Within SevenNet-0 (machine-learned potential), CaLaBiZrO6 in R3 (remark: without LO-TO splitting) is found to have a highest zone-center phonon of 620 cm-1.
monoclinic ordered Hf0.5Zr0.25Ti0.25O2 in C2/m was studied in GAM (remark: doubtful), where its electron effective mass equals 1.23 m_e.